Computed values

PET-OMat-S (machine-learned potential) predicts that V₄AuC₃ [P6₃/mmc] has a bulk modulus of 214 GPa.

DFT (r2SCAN) gives Ti₂MoNi [P4/mmm] a bulk modulus of 178 GPa.